Computed values

Calculations on cubic Cu-Be-Al compound CuBe$_{2}$Al (Fm$\bar{3}$m, cubic) with r2SCAN meta-GGA yield a crystal density of 4.25 g cm⁻³, an E$_{coh}$ per atom of 3.67 eV atom⁻¹ and an electronic density of states at the Fermi level N(E$_{F}$) of 0.245 per eV per atom.
With r2SCAN meta-GGA, we obtain for cubic Mn$_{4}$Co$_{8}$Sb$_{3}$As (Pm$\bar{3}$m, cubic) a crystal density of 9.07 g cm⁻³, a signed distance to the hull of all other phases (positive above) of 22 meV per atom, an E$_{coh}$ per atom of 3.99 eV atom⁻¹ and an electronic density of states at the Fermi level N(E$_{F}$) of 0.21 per eV per atom.